Crystal & Space group & Functional & HSE06 band gap including spin-orbit coupling [eV] & VB-edge spin splitting Δv from HSE06 [meV] & Linear spin-splitting coefficient at the valence band maximum (HSE06) [eV Å] & HSE06 Rashba fraction of the VBM spin texture [%] & Fraction of the valence-band-edge spin texture along a single axis (HSE06) [%] & Overall uniaxial spin fraction at the valence band maximum in HSE06 [%] \\
\hline
BiSbAsTe3SI & R3m & HSE06 with spin-orbit coupling & 0.22 & 187 & 2.72 & 100 & 50 & 50 \\